Simulation summary

At the r2SCAN with HSE06's shift level, Zn26.8Ga10.1Ge3.5Si3.5O56 glass (remark: a learned potential made the glass) shows a refractive index at a wavelength of 633 nm of 1.893. According to r2SCAN with HSE06's shift, In24.4Zn10.1Ga7.6O58 glass (remark: a learned potential made the glass) has a refractive index at a wavelength of 633 nm of 2.094. At the r2SCAN with HSE06's shift level, amorphous Si52N28C20 at 2.580 g/cm³ (remark: a learned potential made the glass; this method failed a lab check: refractive index) shows a refractive index at a wavelength of 633 nm of 2.748. At the r2SCAN with HSE06's shift level, Sn16.2In11.7Ga5.3Zn4.5O62.3 glass (remark: a learned potential made the glass) shows a refractive index at a wavelength of 633 nm of 2.072. According to r2SCAN with HSE06's shift, amorphous Zn63Ga20In17 oxide (remark: a learned potential made the glass) has a refractive index at a wavelength of 633 nm of 2.061. At the r2SCAN with HSE06's shift level, In29.8Sn6.6Ga2.3O61.3 glass (remark: a learned potential made the glass) shows a refractive index at a wavelength of 633 nm of 2.132. At the r2SCAN with HSE06's shift level, SiN0.887 glass (mass density 2.828 g cm⁻³) (remark: a learned potential made the glass; this method failed a lab check: refractive index) shows a refractive index at a wavelength of 633 nm of 2.664. At the r2SCAN with HSE06's shift level, Ga17.5In15.5Sn5.8O61.2 glass (remark: a learned potential made the glass) shows a refractive index at a wavelength of 633 nm of 2.016.